Calculated properties

According to r2SCAN, potassium magnesium iodide (K2MgI4) [Cmmm, orthorhombic] has a unit cell volume of 649.6 Å³ and a number of formula units Z of 2. According to r2SCAN+rVV10, potassium indium actinium bromide (KIn2AcBr6) [R3, rhombohedral] has a cell volume (hexagonal axes, 30 atoms) of 1155 Å³. According to HSE06, Ti3WCu2 [P4/mmm] has a unit cell volume (6 atoms) of 90.35 Å³. At the MS-PBEl level, PdAg7 intermetallic [Fm-3m, cubic] shows a unit cell volume of 537.0 Å³, a number of formula units Z of 4 and a volume per atom of 16.78 Å³. At the r2SCAN level, ZnTlAlSe3Te [P1, triclinic] shows a volume of the conventional unit cell of 195.6 Å³ and a number of formula units Z of 1. According to PBE, BaGa intermetallic [Cmcm, orthorhombic] has a volume of the conventional unit cell of 284.0 Å³ and a number of atoms in the cell of 8. At the HSE06 level, Li2AlGaSeTe3 [P1] shows a unit cell volume of 225.1 Å³ and a number of formula units Z of 1. At the r2SCAN level, Y2Pt3Zn intermetallic [P63/mmc, hexagonal] shows a unit cell volume (Z = 2) of 220.6 Å³. At the MACE-MPA-0 (machine-learned potential) level, Ga3BAs4 [P-43m, cubic] shows a cell volume V (8 atoms) of 168.9 Å³. According to HSE06, MgBe2Hg9S6Te6 [Cm, monoclinic] has a conventional cell volume (48 atoms) of 1345 Å³ and a volume per atom of 28.02 Å³. According to PBEsol, titanium aluminum nitride (TiAl2N3) [Cmcm, orthorhombic] has a unit-cell volume of 247.1 Å³ and a number of atoms in the cell of 24. According to r2SCAN, YCoGa2 intermetallic [Cmcm, orthorhombic] has a unit cell volume (Z = 4) of 274.2 Å³. At the WC level, strontium arsenide [P-3m1, trigonal] shows a unit cell volume (Z = 1) of 161.2 Å³ and a volume per atom of 32.24 Å³. At the r2SCAN+rVV10 level, Au2Pt7 intermetallic [P-31m, trigonal] shows a cell volume of 139.8 Å³ and a number of formula units Z of 1. According to PBEsol, K [Im-3m] (remark: doubtful) has a unit cell volume of 141.5 Å³ and a number of atoms in the cell of 2. According to PET-OMAD-S (machine-learned potential), RbSrBr2I [P4/mmm, tetragonal] has a unit cell volume of 219.1 Å³ and a number of formula units Z of 1.